With r²SCAN+U, we obtain for In2CrSbO8 [Cmmm] a total spin moment of 0.00 μB/formula unit.
With r2SCAN, we obtain for KGeSiH [P3m1] a total spin moment of 0.00 μB/formula unit.
With r²SCAN+rVV10, we obtain for LiVS2 [C2/m] a total spin moment of 0.00 μB/formula unit.
Calculations on vanadium(V) oxyfluoride (VOF3) [I-4] with r²SCAN+rVV10 yield a total spin moment of 0.00 μB/formula unit.
Calculations on Co3Al [Fm-3m] with LDA yield a total spin moment of 3.67 μB/formula unit.
With r2SCAN, we obtain for Ba3Pb5O12 [R3] a total spin moment of 0.00 μB/formula unit.
Calculations on WTi2S6 [P-31m] with PBEsol (remark: another spin order may be lower) yield a total spin moment of 1.24 μB/formula unit.
Calculations on halite (sodium chloride) with r²SCAN+rVV10 yield a total spin moment of 0.00 μB/formula unit.
Calculations on TlPd2Te2 [I4/mmm] with PBE yield a total spin moment of 0.00 μB/formula unit.
Calculations on KIr2Cd3In6 [P6/mmm] with r2SCAN yield a total spin moment of 0.00 μB/formula unit.
Calculations on HfCoSn [P-62m] with r2SCAN yield a total spin moment of 0.00 μB/formula unit.
With r2SCAN, we obtain for Y2Mg2Fe [I4/mmm] a total spin moment of 0.00 μB/formula unit.
With r2SCAN, we obtain for Ba2ZnO3 [Pnma] a total spin moment of 0.00 μB/formula unit.
Calculations on K2TlGdI6 [R3] with r²SCAN+rVV10 (remark: the magnetic order is undecided) yield a total spin moment of 7.0 μB/formula unit.
Calculations on CsFeF4 [P4/nmm] with r²SCAN+U yield a total spin moment of 0.00 μB/formula unit.
With r2SCAN, we obtain for orthorhombic copper germanate [Pmma] (remark: not the ground state) a total spin moment of 1.0 μB/formula unit.
With PBEsol, we obtain for rhenium trioxide (ReO3) [Pmmm] a total spin moment of 0.00 μB/formula unit.
With HSE06+D3, we obtain for Cu2HgSnSe2S2 [C2] a total spin moment of 0.00 μB/formula unit.
Calculations on rock-salt yttrium nitride with r2SCAN yield a total spin moment of 0.00 μB/formula unit.
With r2SCAN, we obtain for Cs2Zn2As2Cl [I4/mmm] a total spin moment of 0.00 μB/formula unit.
With r²SCAN+U, we obtain for KVMoF6 [Cm] a total spin moment of 0.00 μB/formula unit.
With r²SCAN+U+rVV10, we obtain for lithium molybdate (Li2MoO4) [Pnma] a total spin moment of 0.00 μB/formula unit.
Calculations on Hf2TaMoS4Se4 [C2/m] with HSE06+D3(BJ) (remark: not the ground state) yield a total spin moment of 2.94 μB/formula unit.
With r²SCAN+rVV10, we obtain for CaHg2O2 [C2/m] a total spin moment of 0.00 μB/formula unit.